formula & symmetry & theory & remark & total spin moment per formula unit [μB] \\
\hline
HfTe₃ (hafnium tritelluride) & Pmmn & rev-vdW-DF2 & - & 0.00 \\
AuGa5Te8 & P-42m & r2SCAN+rVV10 & - & 0.00 \\
Li2SeCl6 & P1 & r2SCAN+rVV10 & - & 0.00 \\
WMnMg₂O₆ & R3 & r2SCAN+U & - & 0.00 \\
Cs3BaMn2Br9 & P-3m1 & r2SCAN+U+rVV10 & - & 0.00 \\
Pt₃Mn & P6₃/mmc & AM05 & - & 4.24 \\
thoreaulite (Ta₂SnO₆) & - & HSE06 hybrid DFT & - & 0.00 \\
L12 Ni3Fe & Pm-3m & PBEsol+SOC & - & 4.70 \\
BaZr(BO₃)₂ (barium zirconium borate) & R3̄ & DFT (PBE) & - & 0.00 \\
MnGe₄ & Im3̄m & DFT (PBEsol) & another spin order may be lower & 2.67 \\
Ga₄Ti₂Dy & I4/mmm & r2SCAN meta-GGA & 4f moments left out & 0.00 \\
Heusler MnRh₂Ge & - & BEEF-vdW & in its own antiferromagnetic order & 0.00 \\
RaCu2O4 & Cmmm & HSE06 hybrid DFT & - & 0.00 \\
WCrO4 & Immm & DFT-LDA & - & 0.01 \\
ZnPd₂Zr & P6₃/mmc & DFT (PBEsol) & - & 0.00 \\
SiNF₇ & R3m & r2SCAN+rVV10 & - & 0.00 \\
Ru₂B₃ & P6₃/mmc & r2SCAN meta-GGA & - & 0.00 \\
MnLa₃AsO₃Te & P4/nmm & r2SCAN meta-GGA & - & 0.00 \\
PtBa₂ & R3̄m & rev-vdW-DF2 & - & 0.00 \\
Sn₃Cu₇Fe₃ & P6₃ & DFT (PBE) & - & 0.00 \\
Pt₃Ir₄Fe₂ & C2/m & DFT (PBEsol) & not the ground state & 5.75 \\
Fe₂RuSr₃O₉ & P3̄m1 & DFT (PBEsol) & - & 9.68 \\
Zr₂Y₃N₄ & C2/m & r2SCAN meta-GGA & - & 0.00 \\
BiOsBa₂O₆ & R3̄ & r2SCAN+SOC & not the ground state & 2.89 \\